With B3LYP, we obtain for Ba₇PdW₈O₃₂ [P1] a conventional cell volume (48 atoms) of 840.0 Å³. Calculations on Ba₃PdO [C2/c] with r2SCAN+rVV10 yield a unit cell volume (40 atoms) of 1425 Å³. With HSE06, we obtain for MgCaScIn [F4̄3m] a unit cell volume (16 atoms) of 406.6 Å³. With LDA, we obtain for RaHfO₃ [Pm3̄m] a volume of the unit cell of 71.78 Å³ and a number of atoms in the cell of 5. With r²SCAN, we obtain for Sc3MgN [C2/m] a conventional cell volume (Z = 4) of 380.2 Å³. Calculations on ordered PtBr₁.₅Cl₀.₅ [P2₁] with r²SCAN yield a conventional cell volume of 335.9 Å³, a number of atoms in the cell of 12 and a volume per atom of 27.99 Å³. With r²SCAN, we obtain for NaSm₂Rh₂ [Immm] a volume of the unit cell (10 atoms) of 222.6 Å³ and a volume per atom of 22.26 Å³. Calculations on Ni₃Pt₄Cu [P4/mmm] with r²SCAN (remark: doubtful) yield a unit cell volume of 105.8 Å³ and a number of atoms in the cell of 8.